DFT results

F6 Li2 Na1 Zn1 [Fm-3m] / SevenNet-0 (machine-learned potential) / unit cell volume (Z = 4) 540.2 Å³
Br3 I1 O4 Sc4 [Cm] / HSE06+D3(BJ) / cell volume (24 atoms) 475.2 Å³ / volume per atom 19.80 Å³
Au1 O2 Sr1 [C2/m] / r²SCAN+D3(BJ)-ATM / conventional cell volume 250.6 Å³ / number of atoms in the cell 16
Se4 Sn1 Ti1 [P2/m] / PBE+D3(BJ) / cell volume V 140.3 Å³ / number of formula units Z 1
Ag1 Al2 Cu1 [I-4m2] / r²SCAN / cell volume V 118.7 Å³ / number of atoms in the cell 8
cubic sodium tungstate / r²SCAN / conventional cell volume 750.8 Å³ / number of atoms in the cell 56 / volume per atom 13.41 Å³
Al1 As1 In2 Sb2 [Imm2] / PET-OMat-S (machine-learned potential) / volume of the unit cell (12 atoms) 380.6 Å³ / volume per atom 31.72 Å³
Ni2 Pt1 Ti1 [Cmcm] / r²SCAN / unit-cell volume (32 atoms) 405.4 Å³ / volume per atom 12.67 Å³
ZrVRu2 [P4/mmm] / HISS / cell volume (Z = 1) 62.33 Å³
In3 P5 Sc2 [R-3m] / PBEsol / unit cell volume (hexagonal axes, 30 atoms) 588.8 Å³
Co1 Cu4 In6 Ir1 [C2/m] / PBEsol / volume of the conventional unit cell (Z = 2) 384.3 Å³
Sc3 Se1 Te1 [P2₁/m] / PBEsol / volume of the unit cell 216.2 Å³ / number of atoms in the cell 10 / volume per atom 21.62 Å³